Task: estimate the r²SCAN result for Ce2Co12Ge7 (P-6).
Answer: volume of the unit cell 286.9 Å³ and number of atoms in the cell 21

Q: What does vdW-DF2 give for KHSe (I4mm)?
A: The volume of the unit cell is 169.4 Å³, the number of atoms in the cell is 6 and the volume per atom is 28.24 Å³.

Task: estimate the r²SCAN result for SiC3 (C2).
Answer: volume of the unit cell (Z = 6) 184.1 Å³

Task: estimate the r²SCAN+U result for LiBaTiF6 (C2/c).
Answer: volume of the unit cell (Z = 4) 544.3 Å³

Task: estimate the r²SCAN result for LiPSO6 (P1).
Answer: volume of the unit cell (9 atoms) 114.8 Å³ and volume per atom 12.75 Å³

Task: estimate the MACE-MPA-0 (a learned potential that was trained on PBE), at its own relaxed structure and not DFT's result for Ni3S4 (Fd-3m).
Answer: volume of the unit cell (Z = 8) 850.1 Å³

Q: What does GGA-PBEsol give for In4PAsSb2 (R3m)?
A: The volume of the unit cell (hexagonal axes) is 735.3 Å³, the number of formula units Z is 3 and the volume per atom is 30.64 Å³.

Q: What does r²SCAN give for Ba4SnC3 (P21/m)?
A: The volume of the unit cell is 483.8 Å³, the number of atoms in the cell is 16 and the volume per atom is 30.24 Å³.